Computed values

VW2CN2 in Amm2 by PET-OMAD-S (machine-learned potential) -> unit cell volume 115.8 Å³, number of atoms in the cell 12, volume per atom 9.646 Å³
Ti8Al2C3N3 in P-3m1 by r2SCAN -> unit cell volume (Z = 1) 186.4 Å³
Ta4AuGa in I422 by MACE-MPA-0 (machine-learned potential) -> unit-cell volume 210.7 Å³, number of formula units Z 2
ordered Mg0.25Hg0.25Zn0.25Cd0.25Te in Cm by LDA -> cell volume (16 atoms) 495.0 Å³, volume per atom 30.94 Å³
SbO2 in Fm-3m by PBEsol -> unit cell volume 144.9 Å³, number of atoms in the cell 12
Sr4V3RuO12 in Im-3m by PBE+U -> unit-cell volume 480.8 Å³, number of atoms in the cell 40
BiTeBr in P3m1 by r²SCAN+D4 -> cell volume V 106.8 Å³, number of formula units Z 1, volume per atom 35.60 Å³
AgCuIn2Se2Te2 in C2 by r2SCAN -> unit cell volume (16 atoms) 465.9 Å³